BaCdO₂ (space group P3₁21, no. 152), element: O, temperature: 1200, vacancies: 2 | PET-MAD corrected by r2SCAN+U, by classical dynamics (remark: from a line fitted to a curved Arrhenius plot) | activation energy of O's diffusion with 2% of its sites empty, in dynamics under a potential corrected by DFT 1.32 eV